Calculated properties

r2SCAN meta-GGA gives La3MnAlS7 (P6_3, #173) (at 300 K) a phononic part of the thermal conductivity of 1.8 W m⁻¹ K⁻¹, a phonon thermal conductivity of the isotopically pure crystal of 1.8 W m⁻¹ K⁻¹, a lattice thermal conductivity including grain-boundary scattering (100 nm grains) of 1.2 W m⁻¹ K⁻¹, a lattice thermal diffusivity of 1.1 mm²/s, an isochoric heat capacity per unit volume of 1.64 MJ/(m³ K) and a heat-capacity-weighted anharmonic linewidth (% of frequency) of 2.4.
r2SCAN meta-GGA predicts that Cd2BeO3 (Cmc21) (at 600 K) has a κL along a of 2.5 W m⁻¹ K⁻¹, a κph ∥ b of 2.8 W m⁻¹ K⁻¹ and a c-axis phonon thermal conductivity kph of 3.2 W m⁻¹ K⁻¹.
r²SCAN+rVV10 predicts that HoSI (Pmmn) (at 300 K) has a phononic part of the thermal conductivity of 2.4 W m⁻¹ K⁻¹, a phonon thermal conductivity of the isotopically pure crystal of 2.5 W m⁻¹ K⁻¹, a lattice thermal conductivity including grain-boundary scattering (100 nm grains) of 1.9 W m⁻¹ K⁻¹, a lattice thermal diffusivity of 2.1 mm²/s, an isochoric heat capacity per unit volume of 1.18 MJ/(m³ K) and a heat-capacity-weighted anharmonic linewidth (% of frequency) of 1.8.
r2SCAN meta-GGA gives ZnInAlS4 (I-4, #82) (at 300 K) a phononic part of the thermal conductivity of 10 W m⁻¹ K⁻¹, a phonon thermal conductivity of the isotopically pure crystal of 10 W m⁻¹ K⁻¹, a lattice thermal conductivity including grain-boundary scattering (100 nm grains) of 4.2 W m⁻¹ K⁻¹, a lattice thermal diffusivity of 6.3 mm²/s, an isochoric heat capacity per unit volume of 1.61 MJ/(m³ K) and a heat-capacity-weighted anharmonic linewidth (% of frequency) of 1.3.